monticellite (CaMgSiO4) [Pnma] by r²SCAN → Si 3p orbital occupancy per atom 0.9, centroid of the occupied Si 3p PDOS (E_VBM = 0) -3.42 eV, O 2p orbital occupancy per atom 5.3, centroid of the occupied O 2p PDOS (E_VBM = 0) -1.84 eV
InO6Sc3(111) surface [Pcca, No. 54] by r²SCAN → E_vac − E_VBM 6.3 eV
Se5SnSr2 [P21212, No. 18] by r2SCAN+rVV10 shifted to the HSE06 gap → real part of the refractive index for E ∥ a at 589 nm 3.39, b-axis refractive index at 589 nm 3.48, refractive index along the c axis at 589 nm 3.32
ordered Rb0.5Li0.5F [Cmcm, No. 63] by GGA-PBEsol → ΔEf -2.8 eV atom⁻¹
CoCu3Pt4 [I4/mmm, No. 139] by SOGGA → N(E) within ~0.4 eV of EF 1.028 states/eV per atom, largest local spin magnetic moment μ_spin 1.969 μB
AgAl3As2Se2 [P-4m2, No. 115], V_As defect, in the growth regime where the defect forms most readily by r2SCAN with HSE06 band edges (remark: further charges may be stable) → ΔHf (EF = E_VBM + Eg/2) 4.30 eV
Sn(101) (I41/amd) deposited on TaAs2(10-1) (C2/m) by r2SCAN+rVV10 → ideal work of separation (W_sep) 1.05 J/m^2, d_min (film–substrate) 2.70 Å, V_CPD -0.978 eV
InSbSe [Pnma, No. 62] by rev-vdW-DF2 → mean atomic volume 30 Å^3/atom
Hf3O3N2 [Cmcm], Mn on Hf's site by r2SCAN, against HSE06's band edges → donor transition level below the conduction band minimum 3.88 eV, acceptor charge transition level referenced to the VBM 1.41 eV, distance of the deepest charge transition level from the closer band edge 1.71 eV
AgAlMg2Se4 [I-42m, No. 121] by r²SCAN → lowest Γ-point phonon frequency excluding acoustic modes (imaginary reported as negative) 47.54 cm-1, orientationally averaged electronic relative permittivity εr,∞ 5.043, direction-averaged lattice contribution to the thermal conductivity at 300 K 2.691 W/m·K, phonon thermal conductivity perpendicular to the c-axis at 300 K 2.648 W/m·K, κL along the c axis at 300 K 2.777 W/m·K, mean phonon thermal conductivity κph at 300 K, excluding phonon-isotope scattering 2.726 W/m·K
Bi2FeNaO6(110) surface [P21, No. 4] by r2SCAN+U → surface energy per unit area 0.7 J/m^2
ordered BaZn2In1.5Ga0.5 [P-4m2, No. 115] by r²SCAN → elastic constant C11 82.8 GPa, elastic constant C12 20.6 GPa, elastic constant C13 35.5 GPa, elastic constant C33 74.7 GPa, elastic constant C44 20.6 GPa, elastic constant C66 23.7 GPa